We ran r2SCAN+rVV10 on orthorhombic FrP [No. 19] and found that its unit-cell volume (16 atoms) is 580.6 Å³.

We ran Stillinger-Weber (force field) on Cd2Hg2ZnS5 [R3m] and found that its cell volume V (hexagonal axes) is 714.7 Å³ and its number of atoms in the cell is 30.

When cubic Cs₂LiTlCl₆ [No. 225] is calculated with AM05, the cell volume is 1153 Å³, the number of formula units Z is 4 and the volume per atom is 28.83 Å³.

When monoclinic ordered GaTe₀.₃₇₅Se₀.₃₇₅S₀.₂₅ [No. 6] is calculated with PBE+D3(BJ), the unit cell volume (16 atoms) is 411.3 Å³.